revM06 run on Na2TlInI4 (P2/m) finished: computed direct gap E_g,dir = 4.520 eV